Within r²SCAN+rVV10, Ba₂InSb₂ (Cmc2₁) is found to have a mean Bader basin volume (Ba) of 32.2 Å³, a mean Bader basin volume (In) of 29.9 Å³ and a mean Bader basin volume (Sb) of 52.2 Å³.

Within PBEsol+DMFT, Mn substituting for In in zinc-blende InAs (F-43m) (12.5% Mn) is found to have a largest lasting moment of a d shell in the paramagnet of 4.513 μB and a largest instantaneous moment of a d shell of 4.577 μB.

Within r²SCAN+rVV10, the trigonal calcium iodide (0001)/hexagonal BaAgP(0001) interface is found to have a work of separation of 0.327 J/m², a shortest distance across of 3.73 Å and an interface dipole of 1.26 eV.

Within r2SCAN, indium tellurate (In₂TeO₆) (Pnnm) is found to have an energy above hull of 40 meV/atom, a cohesive energy of 4.22 eV/atom, a density of 6.27 g/cm³ and a formation energy with spin-orbit coupling of -1.531 eV/atom.

Within r2SCAN, CeRh₃B₂ (P6/mmm) is found to have a reflectance (450 nm) of 48 %, a reflectance (550 nm) of 50 %, a reflectance (633 nm) of 56 % and a reflectance (650 nm) of 56 %.

A (110) slab of Nb₅W₄Mo (P4/mmm) (9.1 Å thin film) was studied in PBEsol (remark: doubtful), where its density of states within about 0.2 eV of the Fermi level equals 0.812 states/eV per atom.

La6AuN (R-3) was studied in r2SCAN, where its net spin moment (with spin-orbit coupling) equals 1.89 μB per formula unit.

Within PBEsol, a (101) slab of SmCo₂Ge₂ (I4/mmm) (3.7 Å thin film) is found to have a net magnetic moment of 1.38 μB per atom.

Within HSE06, Tb on Cd's site in Mg2Cd3Se5 (I-4m2) (site 4e at 0 0 0.2) (remark: 4f levels left out) is found to have a transition level above valence band (+1/0) of 2.22 eV and a transition level below conduction band (+1/0) of 0.03 eV.

Within r²SCAN+rVV10, a (202̄1) slab of germanium ditelluride (GeTe₂) (P6₃mc) is found to have a surface energy of 0.26 J/m².

La4GeSb2Se (P2/m) was studied in r²SCAN+rVV10, where its colour CIELAB (L*) equals 64, its colour CIELAB (a*) equals 0.00, its colour CIELAB (b*) equals -2 and its colour CIELAB (C*) equals 2.

Within PBEsol+DMFT at 600 K with a fixed double counting, Co₂Ni (P3̄m1) (double counting: fixed, bands: pbesol, kelvin: 600) is found to have a magnetic ions' share of the states at the poorer edge of the gap by DMFT, taken as 0 if there is no gap or a wide band sets it of 0.00 % and a mean lasting moment of the Co atoms by DMFT of 1.22 μB.

Within PET-OMAD-S (machine-learned potential), InAl2GaP2Sb2 (Pm) is found to have a lowest optical phonon at the zone centre (negative if imaginary) of 43.63 cm⁻¹.

Within r2SCAN, ScCu₂Sn₂ (I4/mmm) is found to have a states at the Fermi level per eV per atom of its element (Sc 3d) of 0.70, a states at the Fermi level per eV per atom of its element (Cu 3d) of 0.056, a states at the Fermi level per eV per atom of its element (Sn 5s) of 0.016 and a states at the Fermi level per eV per atom of its element (Sn 5p) of 0.19.

murdochite-type Ni₆MnO₈ (transition: Curie) was studied in HSE06 fit to orders, where its Curie-Weiss temperature by the fit to orders in HSE06 equals -321 K.

Zr₆CuIn (Pm3̄) was studied in r²SCAN+SOC, where its volume equals 21.2 Å³ per atom.